Q: What does GGA-PBE give for AlGaN$_{2}$ (space group P3m1)?
A: The unit cell volume (4 atoms) is 45.74 Å³ and the volume per atom is 11.44 Å³.

Q: What does r²SCAN give for MgMnSc$_{4}$S$_{8}$ (space group F-43m)?
A: The unit cell volume (56 atoms) is 1201 Å³ and the volume per atom is 21.45 Å³.

Q: What does r2SCAN+D3(BJ) give for diamond-cubic germanium (space group Fd-3m)?
A: The volume of the conventional unit cell is 180.8 Å³ and the number of atoms in the cell is 8.

Q: What does r²SCAN give for CuAlCl$_{4}$ (cuprous aluminum chloride) (space group C2)?
A: The volume of the unit cell (12 atoms) is 298.5 Å³ and the volume per atom is 24.88 Å³.

Q: What does r2SCAN+rVV10 give for Ac$_{3}$SbAsN (space group Pnma)?
A: The unit-cell volume (Z = 4) is 763.9 Å³.

Task: estimate the r2SCAN0 result for Li$_{2}$CO$_{3}$ (lithium carbonate) (space group Cmc2$_{1}$).
Answer: volume of the unit cell (24 atoms) 226.1 Å³

Task: estimate the GGA-PBEsol result for cubic FeZrF$_{6}$.
Answer: volume of the unit cell (32 atoms) 528.3 Å³ and volume per atom 16.51 Å³

Q: What does MACE-MPA-0 (machine-learned potential) give for Ta3CN2 (space group R32)?
A: The volume of the unit cell (hexagonal axes) is 200.8 Å³ and the number of atoms in the cell is 18.

Q: What does PET-OMat-S (machine-learned potential) give for PbGe2SeTe2 (space group Cm)?
A: The unit cell volume is 356.4 Å³ and the number of atoms in the cell is 12.

Task: estimate the PET-OMat-S (machine-learned potential) result for AuCu3-type ScIn3 (space group Pm-3m).
Answer: cell volume (Z = 1) 94.08 Å³

Q: What does GGA-PBEsol give for Li$_{3}$Ag (space group I4/mmm)?
A: The cell volume V (Z = 2) is 128.8 Å³.

Q: What does r²SCAN give for Mg$_{2}$Zn$_{3}$Te$_{5}$ (space group Imm2)?
A: The unit cell volume is 610.8 Å³, the number of formula units Z is 2 and the volume per atom is 30.54 Å³.

Task: estimate the GGA-PBEsol result for Au7Zn2Ga2 (space group Imm2).
Answer: volume of the conventional unit cell (22 atoms) 361.7 Å³

Q: What does PBEsol+D3(BJ) give for zinc-blende GaP (space group F-43m)?
A: The unit cell volume is 161.0 Å³ and the number of formula units Z is 4.

Q: What does r²SCAN give for Ta (space group Im-3m)?
A: The unit cell volume (2 atoms) is 36.31 Å³.

Q: What does PET-MAD-S 1.6 (machine-learned potential) give for ThBi (space group P6$_{3}$/mmc)?
A: The unit cell volume is 141.6 Å³, the number of formula units Z is 2 and the volume per atom is 35.40 Å³.